Simulation summary

formula; space group; method; remark; result
Tl3NbS4; P-43m; HSEsol; -; unit cell volume (8 atoms) 434.2 Å³
Zr5SrSbN3; No. 119; r²SCAN; -; volume of the conventional unit cell (40 atoms) 742.8 Å³
ZnCd2Se3; No. 36; r²SCAN; -; unit-cell volume (Z = 4) 640.5 Å³
Ag3BO3; No. 167; PET-OMAD-S (machine-learned potential); doubtful: it relaxed to a cell whose proportions differ from the given one's by over 8%; "unit cell volume (hexagonal axes) 1102 Å³; number of atoms in the cell 84; volume per atom 13.12 Å³"
IrCuO4; No. 14; r²SCAN; -; unit cell volume (12 atoms) 122.3 Å³
AuAgIr4Y6; No. 139; GAM; -; "cell volume 526.9 Å³; number of formula units Z 2"
Sn2Ge8SeS5Te4; No. 38; PET-MAD-S 1.6 (machine-learned potential); -; "conventional cell volume 997.8 Å³; number of formula units Z 2"
ordered Nb4NiSn0.5Si0.5; No. 89; SevenNet-0 (machine-learned potential); -; unit cell volume (12 atoms) 204.4 Å³